DFT results

orthorhombic InGaBN<sub>3</sub> (Imm2) was studied in PET-OMat-S (machine-learned potential), where its cell volume equals 128.8 Å³ and its number of formula units Z equals 2.
Within vdW-DF-cx, barite (BaSO<sub>4</sub>) is found to have a cell volume of 343.0 Å³ and a number of formula units Z of 4.
hexagonal GdZnGa (P6<sub>3</sub>/mmc) was studied in r2SCAN, where its cell volume equals 122.6 Å³ and its number of atoms in the cell equals 6.
Li7TaO6 (R3) was studied in PBEsol, where its cell volume (hexagonal axes, Z = 3) equals 385.7 Å³ and its volume per atom equals 9.183 Å³.
Within PET-OMat-S (machine-learned potential), trigonal Ga<sub>2</sub>NP (P3m1) is found to have a cell volume of 64.49 Å³ and a number of atoms in the cell of 4.
Within MACE-MPA-0 (machine-learned potential), Ti4ZrC4 (I4/m) is found to have a cell volume of 213.7 Å³ and a number of atoms in the cell of 18.
HfPtSn (F-43m) was studied in r2SCAN, where its cell volume equals 254.9 Å³ and its number of formula units Z equals 4.
Within BLYP, zinc-blende ZnSe (F-43m) is found to have a cell volume (Z = 4) of 202.7 Å³.
rhombohedral Sr<sub>2</sub>RuGa (R3m) was studied in HSE06, where its cell volume (hexagonal axes, Z = 3) equals 397.3 Å³.
tetragonal Au<sub>4</sub>In<sub>3</sub>Sn<sub>5</sub> (P-4m2) was studied in r2SCAN, where its cell volume (12 atoms) equals 296.2 Å³ and its volume per atom equals 24.68 Å³.
cubic KFe<sub>5</sub>O<sub>8</sub> (P4<sub>3</sub>32) was studied in r²SCAN+U, where its cell volume (Z = 4) equals 633.4 Å³.
Within r²SCAN+rVV10, Ag2MgBr4 (Fd-3m) is found to have a cell volume of 1515 Å³ and a number of formula units Z of 8.